We ran r²SCAN+rVV10 on amorphous Al53Si29B18 oxide (remark: a learned potential made the glass) and found that its mean Born charge of Al is 2.74 e, its mean Born charge of B is 2.23 e, its mean Born charge of O is -1.68 e and its mean Born charge of Si is 3.15 e. We ran r²SCAN+rVV10 on amorphous Si56Li29Y15 oxide (remark: a learned potential made the glass) and found that its mean Born charge of Li is 1.07 e, its mean Born charge of O is -1.76 e, its mean Born charge of Si is 3.16 e and its mean Born charge of Y is 3.58 e. When amorphous Al63Mg21Zr16 oxide is calculated with r²SCAN+rVV10 (remark: a learned potential made the glass), the mean Born charge of Al is 2.82 e, the mean Born charge of Mg is 2.07 e, the mean Born charge of O is -1.99 e and the mean Born charge of Zr is 4.56 e. We ran r²SCAN+rVV10 on glassy HfO2-SiO2 (molar ratio 64:36) (remark: a learned potential made the glass) and found that its mean Born charge of Hf is 4.78 e, its mean Born charge of O is -2.16 e and its mean Born charge of Si is 3.55 e. When amorphous Sn37Ga35In28 oxide is calculated with r²SCAN+rVV10 (remark: a learned potential made the glass), the mean Born charge of Ga is 3.01 e, the mean Born charge of In is 3.33 e, the mean Born charge of O is -2.06 e and the mean Born charge of Sn is 4.04 e. When glassy Nb2O5–Ta2O5–TeO2 (22.2 mol% Nb2O5, 4.4 mol% Ta2O5, 73.4 mol% TeO2) is calculated with r²SCAN+rVV10 (remark: a learned potential made the glass), the mean Born charge of Nb is 6.48 e, the mean Born charge of O is -2.41 e, the mean Born charge of Ta is 6.67 e and the mean Born charge of Te is 4.48 e. When glassy ZrO2–HfO2–Lu2O3 (56.2 mol% ZrO2, 39.6 mol% HfO2, 4.2 mol% Lu2O3) is calculated with r²SCAN+rVV10 (remark: a learned potential made the glass), the mean Born charge of Hf is 5.06 e, the mean Born charge of Lu is 3.89 e, the mean Born charge of O is -2.57 e and the mean Born charge of Zr is 5.16 e. When glassy Y2O3–ZrO2–HfO2–Ta2O5 (50.4 mol% Y2O3, 29.5 mol% ZrO2, 15.5 mol% HfO2, 4.7 mol% Ta2O5) is calculated with r²SCAN+rVV10 (remark: a learned potential made the glass), the mean Born charge of Hf is 4.76 e, the mean Born charge of O is -2.48 e, the mean Born charge of Ta is 5.56 e, the mean Born charge of Y is 3.81 e and the mean Born charge of Zr is 4.92 e.